Calculated properties

Pd2Ti3Hf (No. 99) was studied in r2SCAN, where its mean net atomic charge of Hf from Bader analysis equals 0.46 e, its mean net atomic charge of Ti from Bader analysis equals 0.88 e and its mean net atomic charge of Pd from Bader analysis equals -1.48 e.